{"compound": "cubic ZnIrRuHf", "space_group": "F-43m", "method": "r2SCAN", "unscreened intraband plasma energy [eV]": 4.98, "energy of the lowest plasmon mode [eV]": 15.23, "−Re(ε)/Im(ε) at a wavelength of 633 nm": 0.01, "solar absorptance of an opaque sample [%]": 45, "visible transmittance T_vis at a film thickness of 10 nm [%]": 29, "mean interband ε″ (800–2500 nm)": 28}